Simulation summary

bromellite (BeO), nearest-neighbor Li_Be–v_Be pair by PBE0 (remark: Li_Be–v_Be can rearrange into a lower defect) → transition level above valence band (0/-1) 1.94 eV, transition level above valence band (-1/-2) 2.77 eV, transition level above valence band (-2/-3) 3.73 eV
beta-Ga2O3 (C2/m), Ca on Ga's site next to Mg on Ga's site by r2SCAN → transition level above valence band (0/-1) 0.18 eV, transition level above valence band (-1/-2) 0.59 eV
La2O2Se (P-3m1), Se vacancy by HSE06 → transition level above valence band (+2/+1) 1.88 eV, transition level below conduction band (+2/+1) 1.51 eV, transition level above valence band (+1/0) 2.88 eV, transition level below conduction band (+1/0) 0.50 eV
scheelite SrWO4, H_i by HSE06 → transition level above valence band (+1/0) 4.23 eV, transition level below conduction band (+1/0) 1.82 eV, transition level above valence band (0/-1) 4.38 eV, transition level below conduction band (0/-1) 1.67 eV
orthorhombic Al2Mo3O12, H_i by HSE06 → transition level above valence band (+1/0) 3.75 eV, transition level below conduction band (+1/0) 1.54 eV, transition level above valence band (0/-1) 5.12 eV, transition level below conduction band (0/-1) 0.17 eV
HfO2 (Pca21), La on Hf's site next to Mg on Hf's site by HSE06 (remark: the host may rearrange around La_Hf–Mg_Hf(+1)) → transition level above valence band (+1/0) 0.60 eV, transition level below conduction band (+1/0) 5.49 eV
β-SrCN2, Li_Sr by r2SCAN with HSE06 band edges (remark: further charges may be stable) → transition level above valence band (0/-1) 1.28 eV, transition level below conduction band (0/-1) 3.10 eV
tetragonal KHF2, Pm_K by HSE06 (remark: 4f levels left out) → transition level above valence band (+2/0) 7.41 eV, transition level below conduction band (+2/0) 1.98 eV
LiCaYBr6 (P-31c), Y on Ca's site by HSE06 (remark: further charges may be stable) → transition level above valence band (+1/0) 4.53 eV, transition level below conduction band (+1/0) 0.69 eV
SrCa5S6 (C2/m), Co_Ca, site 4h at 0 0.17 0.5 by HSE06 → transition level above valence band (+1/0) 0.09 eV, transition level below conduction band (+1/0) 3.34 eV, transition level above valence band (0/-1) 2.40 eV, transition level below conduction band (0/-1) 1.03 eV
Ba2SrAs4 (Fdd2), Se_As, site 16b at 0.09 0.33 1.0 by DD-RSH-CAM → transition level above valence band (+1/0) 0.61 eV, transition level below conduction band (+1/0) 0.65 eV, transition level above valence band (0/-1) 0.83 eV, transition level below conduction band (0/-1) 0.43 eV
Hg2CdZnS4 (I-42m), La_Hg by HSE06 → transition level above valence band (+1/0) 1.37 eV, transition level below conduction band (+1/0) 0.00 eV